DFT results

compound  space group  theory  Z(VBM)  QP weight at the CBM
Zr2Ni2InBi  I-42d  GW (G0W0 from r²SCAN)  0.75  0.71